First-principles data

compound & symmetry & method & result & experiment \\
\hline
Ca$_{2}$BiSbO$_{6}$ & No. 146 & r2SCAN meta-GGA & ordinary refractive index 2.116; refractive index for polarisation parallel to the c-axis 2.106 & - \\
Tl3AsSe3 & R3m & r2SCAN and r2SCAN+rVV10 & ordinary refractive index 3.322; refractive index for polarisation parallel to the c-axis 3.103 & refractive index = 3.419 (at 2056 nm, in the basal plane, 300 K), refractive index = 3.227 (single crystal, at 2000 nm, along c, wavelength approximate) \\
BiInSe$_{3}$ & No. 36 & r2SCAN and r2SCAN+rVV10 & refractive index for light polarized along the a axis 3.434; index of refraction for b-polarized light 2.898; refractive index for polarisation parallel to the c-axis 3.271 & - \\
KMgPO4·H2O & Pmn21 & r2SCAN meta-GGA & refractive index for light polarized along the a axis 1.563; index of refraction for b-polarized light 1.543; refractive index for polarisation parallel to the c-axis 1.573 & - \\
BaAu$_{2}$SnSe$_{4}$ & No. 23 & r2SCAN meta-GGA & refractive index for light polarized along the a axis 2.941; index of refraction for b-polarized light 2.720; refractive index for polarisation parallel to the c-axis 2.507 & - \\
CdBeO$_{2}$ & No. 122 & r2SCAN meta-GGA & ordinary refractive index 2.067; refractive index for polarisation parallel to the c-axis 2.048 & - \\
Ag3PSe4 & Pmn21 & r2SCAN meta-GGA & refractive index for light polarized along the a axis 2.886; index of refraction for b-polarized light 2.834; refractive index for polarisation parallel to the c-axis 2.874 & - \\
YScIn$_{2}$O$_{6}$ & No. 146 & r2SCAN meta-GGA & ordinary refractive index 2.074; refractive index for polarisation parallel to the c-axis 2.018 & - \\